Calculated properties

We ran HSE06 on BaBiSe2F (#129) (+0.5% uniaxial strain along [110]) and found that its mean transverse strain is -0.157 %.

We ran r²SCAN on Ag7Ga2 (#164) (+2% uniaxial strain along [0001]) and found that its mean transverse strain is -0.641 %.

When Ta5Nb (#164) (+1.5% uniaxial strain along [0001]) is calculated with r²SCAN, the mean transverse strain is -0.504 %.